When Tl2Fe2Br7 (Cm, #8) is calculated with r²SCAN+U+rVV10, the magnetic polarization J is 0.030 T.
When Ni5Au (Cmmm, #65) is calculated with r²SCAN, the magnetic polarization J is 0.61 T and the degree of spin polarisation at the Fermi energy is -78 %.
We ran r²SCAN on K5TeO6 (C2/m, #12) and found that its magnetic polarization J is 0.056 T and its degree of spin polarisation at the Fermi energy is -100 %.
When V3Cr2Fe (P4/mmm, #123) is calculated with r²SCAN, the magnetic polarization J is 0.17 T and the degree of spin polarisation at the Fermi energy is -47 %.
We ran r²SCAN+U on NpPuO5 (C2/c, #15) and found that its magnetic polarization J is 0.52 T.
We ran r²SCAN+U on Ba7MnFe6F34 (C2/m) and found that its magnetic polarization J is 0.079 T.
We ran r²SCAN on Ti3SnO (Pm-3m, #221) and found that its magnetic polarization J is 0.52 T and its degree of spin polarisation at the Fermi energy is -9 %.
When Eu2NH (R-3m, #166) is calculated with r²SCAN, the magnetic polarization J is 2.36 T and the degree of spin polarisation at the Fermi energy is 100 %.